DFT results

formula  space group  theory  atomic volume [Å3/atom]
Mg$_{5}$S$_{3}$Se$_{2}$  Cm, monoclinic  BLYP  25.8
AgLaMgCa  F-43m, cubic  PET-MAD-S 1.6 (machine-learned potential)  28.4
Cu3NbSe3S  R3m  DFT-r2SCAN  22.2
CdAgI$_{3}$  C2/m, monoclinic  PET-OMAD-S (machine-learned potential)  34.4